Computed values

Co2Ag2CuRu in C2/m was studied in PBEsol, where its conventional cell volume (Z = 4) equals 323.2 Å³.
Hg4S2SeTe in P3m1, no. 156 was studied in PET-OMat-S+D3(BJ) (machine-learned potential), where its conventional cell volume equals 232.1 Å³ and its number of formula units Z equals 1.
Within r2SCAN, Ti4Ge2N3 in R-3m, no. 166 is found to have a conventional cell volume (hexagonal axes) of 322.1 Å³ and a number of formula units Z of 3.
Sc2YN3 in P-3m1, no. 164 was studied in r2SCAN, where its conventional cell volume (6 atoms) equals 74.76 Å³ and its volume per atom equals 12.46 Å³.
Ti2LaBaO6 in P4/mmm, no. 123 was studied in PBEsol, where its conventional cell volume equals 122.3 Å³ and its number of formula units Z equals 1.
cubic calcium zirconate in Pm-3m, no. 221 was studied in r2SCAN0, where its conventional cell volume (5 atoms) equals 68.45 Å³.
Within r2SCAN+D3(BJ)-ATM, AlIn4CuS8 in P-42m, no. 111 is found to have a conventional cell volume of 332.6 Å³, a number of atoms in the cell of 14 and a volume per atom of 23.76 Å³.
Al2SeSH2 in P1, no. 1 was studied in BEEF-vdW, where its conventional cell volume equals 260.4 Å³, its number of formula units Z equals 2 and its volume per atom equals 21.70 Å³.